First-principles data

formula & system & method & S adsorption energy (HSE06) [eV] \\
\hline
β1-Cu3Al & (1 1 0) surface plane & the study of adsorption in HSE06 (starting from r2SCAN's structures) & -1.496 \\